Calculations on Ca2Ir3ZnGa4 (space group P-4m2) with r²SCAN (remark: metallic, and in good metals electrons carry most of the heat) yield a K/G of 4.23, a longitudinal speed of sound of 4.04 km/s, a S-wave velocity VS of 1.71 km/s, an average elastic wave velocity vm of 1.93 km/s, a Debye temperature of 219 K and a κ_min of 0.60 W/m·K.
Calculations on Mg5Ni6Al (space group Immm, orthorhombic) with PBEsol yield a formation energy from the elements of -0.2 eV per atom.
With r²SCAN and HSE06, we obtain for ScRuSbO6 (space group P4_2nm, tetragonal) a largest squared electromechanical coupling factor for thickness-shear vibration of 0.7 %, a highest transverse thin-film piezoelectric coefficient e31,f of 0.51 C/m² and a maximum piezoelectric energy-harvesting figure of merit (FOM) of 1.9 GPa.
Calculations on RbAgHfF6 (space group P312, trigonal) with HSE06 (remark: without LO-TO splitting) yield a top zone-centre optical mode of 576 cm-1.
With LDA, we obtain for CdPbAs2 (space group P-4m2, tetragonal) a lowest zone-center optical phonon frequency (negative if imaginary) of 35.45 cm-1.
Calculations on Ga2TeSeS (space group Cc, monoclinic) with r²SCAN+rVV10 yield a K/G of 1.55, a longitudinal speed of sound of 3.57 km/s, a S-wave velocity VS of 2.10 km/s, an average elastic wave velocity vm of 2.33 km/s, a Debye temperature of 233 K and a κ_min of 0.49 W/m·K.
With r²SCAN + SOC, we obtain for MnCO3 (space group P2/c, monoclinic) a magneto-crystalline anisotropy energy density K_MCA of 0.15 MJ/m³ and a magnetic anisotropy energy (MAE) of 0.051 meV per magnetic atom.
Calculations on Sr2AgF6 (space group Cmce, orthorhombic) with r²SCAN yield a per-atom electron population of the occupied Ag(4d) states of 9.3, a barycentre of the filled part of the Ag 4d band referenced to the valence band edge Ev of -2.39 eV, a per-atom electron population of the occupied F(2p) states of 5.7 and a barycentre of the filled part of the F 2p band referenced to the valence band edge Ev of -2.68 eV.
Calculations on HfP2O6Cl2 (space group P-3m1, trigonal) with HSE12s yield a mh* (harmonic average over directions) of 3.008 mₑ.
With r²SCAN+rVV10, we obtain for Rb3Pa3HfSe8 (space group R-3m, rhombohedral) a Pa-projected spin moment magnitude from a calculation with spin-orbit coupling of 1.19 Bohr magnetons and a Hf-projected spin moment magnitude from a calculation with spin-orbit coupling of 0.21 Bohr magnetons.
Calculations on Sc3Ru (space group Immm, orthorhombic) with r²SCAN yield an Im ε_inter at ħω = 0.5 eV of 46, an Im ε_inter at ħω = 0.75 eV of 32, an Im ε_inter at ħω = 1 eV of 26, an Im ε_inter at ħω = 1.25 eV of 22, an Im ε_inter at ħω = 1.5 eV of 19 and an Im ε_inter at ħω = 2 eV of 16.
With r²SCAN+rVV10, we obtain for LaY2ScSb4 (space group P2/m, monoclinic) an electric field gradient Vzz at La of 0.77 ×10²¹ V/m², a ηQ(La) of 0.83, a La quadrupolar coupling constant CQ (absolute value) of 3.83 MHz, a maximum lanthanum nuclear quadrupole resonance (NQR) frequency of 0.759 MHz, an electric field gradient Vzz at Sc of -0.24 ×10²¹ V/m² and a ηQ(Sc) of 0.37.